First-principles data

compound & space group & case & theory & remark & result & experimental value \\
\hline
amorphous Nb55Si38Bi7 oxide & - & - & r2SCAN with HSE06's shift & a learned potential made the glass & calculated E$_{Tauc}$ 4.425 eV; refractive index at 633 nm 1.912 & - \\
chalcopyrite MgGeP$_{2}$ & - & Ag$_{\mathrm{Mg}}$ center, 6.25% Ag substitution & DD-r2SCANH & - & calculated width of the largest electronic gap close to E$_{F}$ 1.405 eV; maximum local spin moment 0.123 Bohr magnetons & undoped MgGeP2 (sphalerite, F-43m): band gap 2.0 eV \\
cubic TaRuNiZn & No. 216 & - & DFT (r2SCAN) & - & calculated density 12.20 g/cm³; mean NN distance 2.618 Å; lattice constant a 6.046 Å; average distance from the Ni site to its 8 nearest neighbors 2.618 Å & - \\
cubic KTaO$_{3}$ & - & - & DFT (PBEsol) & - & bulk elastic modulus 203 GPa & bulk modulus 230 GPa \\
orthorhombic AlSbO$_{4}$ & No. 65 & holes & r2SCAN+SOC & - & highest power factor normalised by the relaxation time at 300 K 4.7 ×10¹⁰ W/(m K² s); highest power factor normalised by the relaxation time at 600 K 13 ×10¹⁰ W/(m K² s); highest power factor normalised by the relaxation time at 900 K 23 ×10¹⁰ W/(m K² s) & - \\
Y3Ni4In4 & Immm & - & DFT (r2SCAN) & - & Y 4d partial density of states at the Fermi level per eV per Y atom 0.83; Ni 3d partial density of states at the Fermi level per eV per Ni atom 0.48; In 5s partial density of states at the Fermi level per eV per In atom 0.045; In 5p partial density of states at the Fermi level per eV per In atom 0.46 & - \\
β-HgB$_{4}$O$_{7}$ & - & - & DFT (r2SCAN) & - & index of refraction for a-polarized light 1.982; index of refraction for b-polarized light 2.005; index of refraction for c-polarized light 1.996 & - \\
elpasolite Cs$_{2}$KEuCl$_{6}$ & - & - & r2SCAN+rVV10 & - & formation energy relative to the convex hull 24 meV/atom; atomisation energy per atom 3.65 eV per atom; calculated density 3.19 g/cm³ & - \\
monoclinic Y$_{2}$CoPdO$_{6}$ & No. 14 & - & r2SCAN+U & - & elastic stiffness C11 254 GPa; elastic stiffness C12 155 GPa; elastic stiffness C13 123 GPa; elastic stiffness C22 308 GPa; elastic stiffness C23 158 GPa; elastic stiffness C33 246 GPa & - \\
trigonal La$_{2}$Pd$_{4}$InAl & No. 164 & - & DFT (r2SCAN) & - & colour parameter L* 69; a* (CIELAB colour) 10; CIE b* 3; C* 11 & - \\
tetragonal MgZr$_{2}$Sn & No. 139 & - & MACE-MPA-0 (machine-learned potential) & - & modulus of rigidity (Hill average) 44.12 GPa; Hill Young's modulus E$_{H}$ 114.8 GPa; elastic stiffness coefficient c$_{11}$ 131.2 GPa; elastic stiffness coefficient c$_{12}$ 88.01 GPa; elastic stiffness coefficient c$_{13}$ 74.38 GPa; elastic stiffness coefficient c$_{33}$ 131.0 GPa & - \\
tetragonal La$_{2}$Pt$_{2}$Pd$_{4}$B & No. 139 & - & DFT (r2SCAN) & - & N(E) within ~0.4 eV of E$_{F}$ 0.331 states/eV per atom & - \\
inverse spinel Mg$_{2}$SnO$_{4}$ & No. 74 & temp. 600 K & DFT (r2SCAN) & - & cubic anharmonic force as a percentage of the harmonic force at classical thermal displacements 22; four-phonon share of heat-carrying phonon scattering in per cent 6; 100 × κ$_{C}$/(κ$_{P}$ + κ$_{C}$) 6 & - \\
tetragonal TaAl$_{3}$ & No. 139 & - & DFT (r2SCAN) & - & mean atoms-in-molecules (AIM) charge on Ta -1.19 e; mean atoms-in-molecules (AIM) charge on Al 0.40 e & - \\
orthorhombic ReOs$_{2}$ & No. 63 & isolated Cu solute atom & DFT (r2SCAN) & - & solution enthalpy ΔH$_{sol}$ of copper 0.97 eV; copper solution energy E$_{sol}$ at saturation 0.97 eV; volume change per Cu solute atom -1.7 Å³; change in heat of solution ΔH$_{sol}$ on going from the elemental reference to saturation 0.00 eV & - \\
monoclinic K$_{6}$Na$_{6}$BiAs$_{3}$ & No. 8 & - & hybrid DFT (HSE06) & - & calculated smallest direct gap 0.502 eV & - \\
orthorhombic Rb$_{2}$Na$_{2}$ZrTe$_{4}$ & No. 21 & - & r2SCAN+rVV10 & - & mean atoms-in-molecules (AIM) charge on Rb 0.83 e; mean atoms-in-molecules (AIM) charge on Na 0.81 e; mean atoms-in-molecules (AIM) charge on Zr 1.66 e; mean atoms-in-molecules (AIM) charge on Te -1.24 e & - \\
tetragonal Fe$_{5}$GaAl$_{2}$ & No. 139 & - & DFT (r2SCAN) & - & imaginary part of the dielectric constant due to interband transitions at 3 eV 11; imaginary part of the dielectric constant due to interband transitions at 5 eV 7.4 & - \\
hexagonal ZrGaAl & No. 187 & - & DFT (r2SCAN) & - & occupation n_3p per Al atom 2.2; occupied Al 3p band center relative to the Fermi level -3.78 eV & - \\
hexagonal NaRh$_{6}$Si$_{4}$ & No. 187 & - & DFT (r2SCAN) & - & shortest Rh–Si distance 2.40 Å; shortest Na–Rh distance 3.01 Å & - \\
monoclinic SrCa$_{3}$Ir & No. 12 & - & DFT (r2SCAN) & - & bulk elastic modulus 27 GPa & - \\
NiAs-type IrSn & - & - & DFT (r2SCAN) & - & bulk elastic modulus 173 GPa & - \\
tetragonal CuGa$_{3}$P$_{2}$Se$_{2}$ & No. 115 & holes & HSE06+SOC & - & highest power factor normalised by the relaxation time at 300 K 12 ×10¹⁰ W/(m K² s); highest power factor normalised by the relaxation time at 600 K 33 ×10¹⁰ W/(m K² s); highest power factor normalised by the relaxation time at 900 K 53 ×10¹⁰ W/(m K² s) & - \\
trigonal Sc$_{3}$Cu$_{8}$Ag & No. 156 & - & DFT (r2SCAN) & - & bulk elastic modulus 123 GPa & - \\